Crystal, Theory, Remark, Result
Bi2TeO6(110)/MgAl2Se4(0001) interface, r2SCAN+rVV10, -, work of separation per unit area 0.260 J/m²; smallest cross-interface atomic separation 3.19 Å; interface dipole 0.0354 eV
SrS2(001)/monoclinic Ga2O3(100) interface, r2SCAN+rVV10, -, work of separation per unit area 0.439 J/m²; smallest cross-interface atomic separation 2.73 Å; interface dipole -0.713 eV
R-3m RbLaSe2(10-14) on I-42d CuGaS2(101), r2SCAN+rVV10, -, work of separation per unit area 0.666 J/m²; smallest cross-interface atomic separation 2.33 Å; interface dipole -1.34 eV
Ti3SiC2(0001)/CuGaS2(101) interface, r2SCAN+rVV10, this method failed a lab check: work of separation, work of separation per unit area 3.15 J/m²
Al5C3N(0001)/BiTaO4(010) interface, r2SCAN+rVV10, -, work of separation per unit area 0.626 J/m²; smallest cross-interface atomic separation 1.91 Å; interface dipole 0.614 eV
MgPdF6(21-3-2)/MgF2(110) interface, r2SCAN+rVV10, -, work of separation per unit area 0.85 J/m²; smallest cross-interface atomic separation 1.91 Å; interface dipole -0.32 eV
"MgBr2(0001)/LaNbO4(110) interface, fit 3", r2SCAN+rVV10, -, work of separation per unit area 0.268 J/m²; smallest cross-interface atomic separation 3.13 Å; interface dipole 0.0553 eV
TaRuSb(110)/Rb2P3(111) interface, r2SCAN+rVV10, -, work of separation per unit area 1.25 J/m²; smallest cross-interface atomic separation 2.25 Å; interface dipole 2.69 eV
Ti(10-10)/Cu3PSe4(010) interface, r2SCAN+rVV10, this method failed a lab check: work of separation, work of separation per unit area 3.81 J/m²
"Ga2Se3(010)/BaF2(110) interface, fit 2", r2SCAN+rVV10, -, work of separation per unit area 0.499 J/m²; smallest cross-interface atomic separation 1.82 Å; interface dipole 1.39 eV
Fm-3m LiF(100) on R-3m Cs2O(0001), r2SCAN+rVV10, -, work of separation per unit area 0.174 J/m²; smallest cross-interface atomic separation 3.21 Å; interface dipole -0.301 eV
TaB2(10-11)/In4Te3(010) interface, r2SCAN+rVV10, this method failed a lab check: work of separation, work of separation per unit area 0.51 J/m²
Hf3Al3C5(0001)/IrO2(101) interface, r2SCAN+rVV10, -, work of separation per unit area 4.32 J/m²; smallest cross-interface atomic separation 1.75 Å; work function of Hf3Al3C5 minus that of IrO2 -1.55 eV
Pmc21 AlGaN2(100) [wurtzite (11-20)] on Pbca HfO2(010), r2SCAN+rVV10, -, work of separation per unit area 4.85 J/m²; smallest cross-interface atomic separation 1.76 Å; interface dipole -0.802 eV
Pmmn Ag3Sn(001) on P-3m1 Sm2O2S(01-11), r2SCAN+rVV10, this method failed a lab check: work of separation, work of separation per unit area 0.70 J/m²
P-3m1 Nd2O2S(0001) on P63/mmc WSe2(0001), r2SCAN+rVV10, -, work of separation per unit area 0.358 J/m²; smallest cross-interface atomic separation 3.19 Å; interface dipole -0.0895 eV
Mo3Al2C(110)/GaAs(110) interface, r2SCAN+rVV10, this method failed a lab check: work of separation, work of separation per unit area 2.16 J/m²
Sr(10-10)/hexagonal GaN(10-10) interface, r2SCAN+rVV10, this method failed a lab check: work of separation, work of separation per unit area 1.83 J/m²
Pm-3m TbZn(100) on Pm-3n Nb3Sn(100), r2SCAN+rVV10, -, work of separation per unit area 3.10 J/m²; smallest cross-interface atomic separation 2.57 Å; work function of TbZn minus that of Nb3Sn 0.64 eV
cubic CdS(110)/NbRuSb(110) interface, r2SCAN+rVV10, -, work of separation per unit area 1.87 J/m²; smallest cross-interface atomic separation 2.47 Å; interface dipole 0.469 eV
Au(100)/MgO(100) interface, r2SCAN+rVV10, this method failed a lab check: work of separation, work of separation per unit area 0.984 J/m²
ScPtSb(110)/Sr2ZnN2(001) interface, r2SCAN+rVV10, -, work of separation per unit area 1.09 J/m²; smallest cross-interface atomic separation 2.07 Å; interface dipole 2.63 eV
Fm-3m Pd(111) on Cmc21 Y3GaO6(110), r2SCAN+rVV10, this method failed a lab check: work of separation, work of separation per unit area 1.18 J/m²
BaAg5(10-10)/NbTe2(10-1) interface, r2SCAN+rVV10, -, work of separation per unit area 1.04 J/m²; smallest cross-interface atomic separation 2.91 Å; work function of BaAg5 minus that of NbTe2 -2.26 eV